Computed values

With r2SCAN with HSE06 band edges, we obtain for sulfur at the nitrogen position in cubic Cu3N (chemical potentials set by the host's decomposition products) a formation energy with Fermi level at valence band top (charge -1) of 1.53 eV.

Calculations on potassium at the barium position in Ba2Cd2Cu2S5 [C2/m, no. 12] (at the defect's most favorable μ limit) with r2SCAN with HSE06 band edges (remark: further charges may be stable) yield a formation energy with Fermi level at valence band top (charge +1) of 1.67 eV, a formation energy with Fermi level at valence band top (charge 0) of 0.73 eV and a formation energy with Fermi level at valence band top (charge -1) of 1.05 eV.

With r2SCAN with HSE06 band edges, we obtain for chlorine at the oxygen position in LiNbO2 [R3m, no. 160] (3a site at x = 0, y = 0, z = 0.42, growth conditions giving the lowest defect formation energy) (remark: further charges may be stable) a formation energy with Fermi level at valence band top (charge +1) of 2.08 eV and a formation energy with Fermi level at valence band top (charge 0) of 3.60 eV.

Calculations on magnesium at the lanthanum position in BiLaO4 [C2/c, no. 15] (chemical potentials set by the host's decomposition products) with r2SCAN with HSE06 band edges (remark: further charges may be stable) yield a formation energy with Fermi level at valence band top (charge +1) of 1.18 eV and a formation energy with Fermi level at valence band top (charge -1) of 3.55 eV.